{"formula": "KAu2O4", "sg": "I41/a", "xc": "DFT-r2SCAN", "remark": "may be too low, without LO-TO splitting", "upper limit of the phonon spectrum [cm-1]": 673}
{"formula": "MgGaF₅", "sg": "P2₁2₁2₁, No. 19", "xc": "DFT-r2SCAN", "upper limit of the phonon spectrum [cm-1]": 678, "highest zone-center longitudinal optical phonon frequency [cm-1]": 678, "centroid of the phonon DOS [cm-1]": 316, "Debye temperature from the mean lattice vibrational frequency [K]": 606, "largest gap in the phonon spectrum [cm-1]": 21, "zero-point energy [meV per atom]": 58.7}
{"formula": "C49 zirconium disilicide", "lab value": "Debye temperature 678 K", "xc": "DFT-r2SCAN", "upper limit of the phonon spectrum [cm-1]": 455, "centroid of the phonon DOS [cm-1]": 257, "Debye temperature from the mean lattice vibrational frequency [K]": 494, "largest gap in the phonon spectrum [cm-1]": 0, "zero-point energy [meV per atom]": 47.9, "specific heat at constant volume at 298 K [J g⁻¹ K⁻¹]": 0.443}
{"formula": "KLiBeF₄", "sg": "P6₃, No. 173", "xc": "DFT-r2SCAN", "upper limit of the phonon spectrum [cm-1]": 905, "highest zone-center longitudinal optical phonon frequency [cm-1]": 905, "centroid of the phonon DOS [cm-1]": 350, "Debye temperature from the mean lattice vibrational frequency [K]": 671, "largest gap in the phonon spectrum [cm-1]": 166, "zero-point energy [meV per atom]": 65.1}